Calculated properties

formula; space group; system; theory; remark; result
hexagonal La2O2S; P-3m1; -; r2SCAN; -; "mean on site force constant (La) 183 N/m; mean on site force constant (O) 119 N/m; mean on site force constant (S) 90 N/m"
monoclinic Tl3WF6; C2/m; -; r2SCAN+U; -; "energy above hull 26 meV/atom; density 7.86 g/cm³"
triclinic ZnGa3ON3; P1; -; r2SCAN + spin-orbit coupling; -; undoped Seebeck coefficient (900 K) -748 μV/K
monoclinic MnVO4·H2O; C2/c; -; r2SCAN+U shifted to the HSE06 gap; -; "onset of direct absorption at 1 per μm 3.42 eV; calculated onset above band gap 0.32 eV; onset of direct absorption at 10 per μm 4.26 eV; direct absorption at 589 nm 0.00 per μm; efficiency of an ideal solar cell 0.5 μm thick by direct absorption 1.7 %"
CdHgZn2Se4; Cm; -2% uniaxial strain along [100]; PBEsol; -; lowest optical phonon at the zone centre (negative if imaginary) 23.52 cm⁻¹
a-Si0.51B0.32Al0.17OxNy (N/(N+O) = 0.09); -; -; r2SCAN; a learned potential made the glass; static dielectric constant 4.371
tetragonal HfFe4Ge2; P42/mnm; -; r2SCAN; -; spin polarisation at Fermi level -20 %
orthorhombic Rb2TaPd3S6; Fmmm; -; r2SCAN; -; states at the Fermi level 0.44 per eV per atom
tetragonal CuHg2BSe4; I-4; p-type carriers; r2SCAN + spin-orbit coupling; The undoped crystal's own electrons and holes change the coefficient by 10 μV/K or more up to 10¹⁹ per cm³ at 300 K, up to 10²⁰ at 600 K and up to 10²⁰ at 900 K, and the second set's often at heavier doping and lower temperature too. Those values, of which some even have their sign reversed, hang on the gap, and on giving electrons and holes the same relaxation time. r2SCAN usually makes a gap too narrow; highest power factor over relaxation time (with a coefficient of at least 100 microvolt per K, 300 K) 11 ×10¹⁰ W/(m K² s)
tetragonal LaAu2ZnSi; I-4m2; -; r2SCAN; -; states at Fermi level with spin-orbit coupling 0.39 per eV per atom
tetragonal Ba2Mg3GaGe4; P-4m2; -; r2SCAN; -; "mean Bader basin volume (Ba) 27.8 Å³; mean Bader basin volume (Mg) 7.2 Å³; mean Bader basin volume (Ga) 21.8 Å³; mean Bader basin volume (Ge) 35.8 Å³"
rhombohedral NiCoCm2O6; R-3; -; r2SCAN+U; One compound that might be among its lowest competing phases, Co3Cm4O10 (structure by analogy, space group P2_1/c, with 68 atoms in its primitive cell), went uncalculated, so the energy above the hull may be too low; energy above hull 32 meV/atom
tetragonal Sc3CuGa2; P4/mmm; -; r2SCAN; -; "colour CIELAB (L*) 78; colour CIELAB (a*) 2; colour CIELAB (b*) 1; colour CIELAB (C*) 2"
monoclinic K3TlPa2Te6; C2/m; -; r2SCAN+rVV10; -; "electron density of states mass 7.5 m_e; effective density of conduction states at 300 K 5.2e+20 per cm³; distance to the next conduction band of its spin 0.05 eV; hole density of states mass 18 m_e; effective density of valence states at 300 K 1.9e+21 per cm³; distance to the next valence band of its spin 0.03 eV"
thortveitite-type Cd2As2O7; C2/m; -; r2SCANh; without LO-TO splitting; top optical phonon 965 cm⁻¹
monoclinic BOF; Cm; -; r2SCAN+rVV10; -; distance to the next valence band 0.51 eV
tetragonal Sc2Cu2Ag; P4/mbm; -; r2SCAN; -; "interband ε2 (0.5 eV) 113; interband ε2 (0.75 eV) 44; interband ε2 (1 eV) 26; interband ε2 (1.25 eV) 24; interband ε2 (1.5 eV) 19; interband ε2 (2 eV) 8.5"
hexagonal Hf3Pt2NiAl3; P-62m; -; r2SCAN; -; volume 16.8 Å³ per atom
cubic TaCu3; Pm-3m; -; r2SCAN; -; energy of formation 0.37 eV per atom
HfTiRuIr; F-43m; -; r2SCAN; -; "unscreened plasma energy of free electrons 4.82 eV; lowest plasmon 14.34 eV; sunlight absorbed by an opaque piece 46 %; daylight through a 10 nm film 22 %; mean interband ε2 from 800 to 2500 nm 24"
tetragonal AgZnPO4; I-4; -; r2SCAN; -; "shear modulus 17.3 GPa; Young's modulus 48.5 GPa; Poisson ratio 0.40; density 4.49 g/cm³; hydrostatic bulk modulus 81.4 GPa; universal anisotropy index 0.48"
rhombohedral W2NiAl3; R-3m; -4.5% strain along [0001], no Poisson relaxation; PBEsol; -; lowest optical phonon at the zone centre (negative if imaginary) 126.8 cm⁻¹
orthorhombic Zr5Si2Bi2; Cmce; -; r2SCAN; -; "reflectance (450 nm) 41 %; reflectance (550 nm) 45 %; reflectance (633 nm) 47 %; reflectance (650 nm) 48 %"
monoclinic NiMnO2F2; P2/c; -; r2SCAN+U; without LO-TO splitting; top optical phonon 719 cm⁻¹